DFT (r2SCAN) gives the Fe2Co3Ge(0001) surface [P-3m1, trigonal] an adsorption energy of H2O by r2SCAN of -0.64 eV, an adsorption energy of NH3 by r2SCAN of -0.92 eV and an adsorption energy of H2O less that of NH3 by r2SCAN of 0.288 eV.
DFT (r2SCAN) gives Ca2ZrSi4O12 [P21/m, monoclinic] (remark: without LO-TO splitting) a highest zone-center phonon of 1136 cm⁻¹.
r²SCAN and r²SCAN+rVV10 predicts that C4H14Cl2NO8Sm [P21, monoclinic] has a highest polar longitudinal frequency of 3597 cm-1.
r²SCAN with spin–orbit coupling gives hole carriers in Ca3GaAs3 [Pnma, orthorhombic] (remark: The undoped crystal's own electrons and holes change the coefficient by 10 μV/K or more up to 10¹⁹ per cm³ at 900 K, and the second set's often at heavier doping and lower temperature too. Those values hang on the gap, and on giving electrons and holes the same relaxation time. r2SCAN usually makes a gap too narrow. HSE06 gives these bands a gap of 0.95 eV) a highest power factor over relaxation time (300 K) of 3.6 ×10¹⁰ W/(m K² s), a highest power factor over relaxation time (600 K) of 9.6 ×10¹⁰ W/(m K² s) and a highest power factor over relaxation time (900 K) of 15 ×10¹⁰ W/(m K² s).